| Formula | Space group | System | Theory | Remark | Result | measured |
|---|---|---|---|---|---|---|
| LaSc2O2N | P-3m1 | - | HSE06 | - | computed band gap 0.0 eV | - |
| HgZn2BeTe4 | P-4m2 | - | G₀W₀@r2SCAN (with r2SCAN's spin-orbit coupling added) | - | computed least direct gap by G0W0 with spin-orbit coupling 1.71 eV; computed excess of the least direct gap over the band gap by G0W0 with spin-orbit coupling 0.00 eV | - |
| L12 ScIr3 | Pm-3m, No. 221 | - | HSE06 | - | computed band gap 0.0 eV | - |
| TiBi | P4/nmm, No. 129 | - | r2SCAN+rVV10 | - | mean interband ε2 from 800 to 2500 nm 20 | - |
| Sc4SiTe | C2/c, No. 15 | - | r2SCAN | - | largest spin moment within a sphere 0.34 μB | - |
| Zn2SnPbAs2Sb2 | P1 | - | PET-OMAD-S (machine-learned potential) | - | formation energy 0.0 eV/atom | - |
| K2AgH3 | Cmce | - | r2SCAN shifted to the HSE06 gap | - | refractive index at long wavelengths 1.86; electronic permittivity 3.47; refractive index at 589 nm 1.95; birefringence at long wavelengths 0.038; birefringence at 589 nm 0.054; Abbe number 14 | - |
| SnS2O6 | P-3m1, No. 164 | - | r2SCAN+D3(BJ) | - | computed band gap 3.5 eV | - |
| a-Ge31S23Se46 | - | - | r2SCAN+rVV10 | a learned potential made the glass | harmonic heat capacity (100 K) 0.228 J/(g K); harmonic heat capacity (150 K) 0.284 J/(g K); harmonic heat capacity (200 K) 0.316 J/(g K); harmonic heat capacity (250 K) 0.335 J/(g K); harmonic heat capacity (300 K) 0.346 J/(g K); harmonic heat capacity (400 K) 0.359 J/(g K) | - |
| PdAg2Ga8 | C2/m | - | r2SCAN | - | width of hyperbolic range 0.00 eV; mean interband ε2 from 800 to 2500 nm 65 | - |
| PdSO4 | C2/c, No. 15 | point defect C_O, site 8f at 0.17 0.06 0.79 | HSE06 | - | transition level above valence band (+2/+1) 0.14 eV; transition level below conduction band (+2/+1) 3.01 eV; transition level above valence band (+1/0) 0.70 eV; transition level below conduction band (+1/0) 2.46 eV | - |
| Hf2ZrPt4Sb4 | I-42m, No. 121 | - | r2SCAN | - | isochoric specific heat at 298 K 0.154 J/(g K) | - |
| α-WB | I4_1/amd, No. 141 | B_W + W_B antisite pair, charge: 0 | r2SCAN | ends as another defect, in which an exchanged atom lies far from the site that it was given | energy to exchange two nearby atoms 8.73 eV | - |
| Gd2MgZrO6 | R3, No. 146 | - | HSE06 | - | volume 13 Å³/atom | - |
| θ-CuGa2 (001) | P4/mmm, No. 123 | top layer Ga, then Cu | r2SCAN | - | outer atoms move out from slab middle (Ga) 0.17 Å | - |
| half-Heusler HfNiSn | F-43m, No. 216 | - | PBEsol | - | isotropic shear modulus 84.4 GPa; isotropic Young's modulus 211 GPa; isotropic Poisson's ratio 0.249; elastic constant C11 264 GPa; elastic constant C12 78.1 GPa; elastic constant C13 78.1 GPa | shear modulus = 65.9 GPa (half-Heusler, isotropic polycrystal, printed as c44, RUS), Young's modulus = 161.1 GPa (half-Heusler, polycrystal, RUS), Poisson's ratio = 0.223 (half-Heusler, polycrystal, hot-pressed) |
| Ta4GeB (210) | P4/mcc, No. 124 | - | r2SCAN | - | surface energy 3.0 J/m2 | - |
| MnFeF4 | Pnc2 | - | r2SCAN+U | - | Neel temperature 58 K; mean field temperature 75 K; Curie Weiss temperature -68 K; magnon bandwidth 10 meV; fastest magnon speed 3.0 km/s | - |
| a-Hf0.6Y0.22Al0.18OxNy (N/(N+O) = 0.2) | - | - | r2SCAN+rVV10 | a learned potential made the glass | density 7.68 g/cm³ | - |
| Mg2Sn2As3P | C2 | - | r2SCAN+rVV10 and r2SCAN | - | strongest infrared line 339 cm-1; strongest infrared line's intensity 368 km/mol; total infrared intensity 2297 km/mol; highest polar longitudinal frequency 360 cm-1 | - |
| PdAuSi | F-43m | - | r2SCAN | - | shear modulus 34.7 GPa; Young's modulus 97.0 GPa; Poisson ratio 0.40; density 11.1 g/cm³; hydrostatic bulk modulus 156 GPa; universal anisotropy index 0.06 | - |
| Fe2ZnGa | P4/mmm, No. 123 | - | r2SCAN | - | volume 13 Å³/atom | - |
| ordered ZnSe0.25S0.75 | Cm, No. 8 | - | Stillinger-Weber (force field) | - | bulk modulus 79 GPa | - |
| Ag2Bi2Al2S3Cl8 | P-62c, No. 190 | - | r2SCAN+rVV10 | - | electrons per atom (filled shells, S 3p) 4.7; band centre from the valence band top (filled shells, S 3p) -3.14 eV; electrons per atom (filled shells, Cl 3p) 5.5; band centre from the valence band top (filled shells, Cl 3p) -3.35 eV | - |